We ran r2SCAN on ScTa3O6 in P-62m and found that its net magnetic moment is 0.00 μB per formula unit.